Calculated properties

[DFT (r2SCAN)] MgZnSeS in R3m: strongest infrared line wavenumber = 346 cm^-1, intensity of the strongest IR band = 488 km/mol, total IR intensity = 1143 km/mol, maximum polar-mode LO frequency ω_LO = 387 cm^-1
[DFT (r2SCAN)] NiSn2Te2F2 in P-4m2: mean atomic volume = 21.2 Å^3/atom
[DFT (r2SCAN)] B8O (001) in Cm (remark: may be polar): γ_surf = 2.64 J m-2
[DFT (r2SCAN)] Sr3Ca2Pt2 in C2/m: mean atomic volume = 33.3 Å^3/atom
[DFT (LDA)] Ta2GaC in R3m (remark: doubtful: it includes the strain energy of another functional's geometry): E_f = -0.57 eV/atom
[r²SCAN+rVV10] Y2SnSe in R-3m: abs. cross section per particle volume (small sphere in water, 400–700 nm) = 17 μm²/μm³, abs. cross section per particle volume (small sphere in water, 700–1350 nm) = 8.0 μm²/μm³
[DFT (r2SCAN)] MgPd2Ga in P4/mmm, Li substituting for Ga, 1 in 8: substitution energy E_sub = 0.10 eV
[DFT (r2SCAN)] MnAg5Au6 in Immm: net magnetic moment μ = 0.00 μB/atom
[r²SCAN+D3(BJ)] TiTe3 in P21/m: E_f = -0.58 eV/atom
[MACE-MPA-0 (machine-learned potential)] L10 VIr in P4/mmm: lowest zone-center optical phonon frequency (negative if imaginary) = 104.1 cm^-1
[r²SCAN+U] Cu2O(SeO4) in C2/m: T_CW = -45 K
[DFT (r2SCAN)] BaAgIn2 in Cmcm: λ at the reflectance dip = 630 nm, reflectivity at the dip = 51 %
[DFT (r2SCAN)] Na4CuAuAs2 in C2/m, T/K = 300: a-axis κ_ph within one 100 nm crystallite = 1.1 W/m-K, single-grain lattice thermal conductivity κ_l (b axis, 100 nm grain) = 1.0 W/m-K, intragrain lattice thermal conductivity along c for a grain size of 100 nm = 1.4 W/m-K
[r²SCAN+rVV10] Na2GeO2(OH)2·5H2O in P21: E_f = -1.31 eV/atom
[HSE06+D3] BeGeP2 in I-42d: E_f = -0.34 eV/atom
[B3LYP] rock-salt BaO in Fm-3m, on the r2SCAN structure: calculated band-gap energy = 3.78 eV [experimental value: band gap = 4.0 eV (rocksalt)]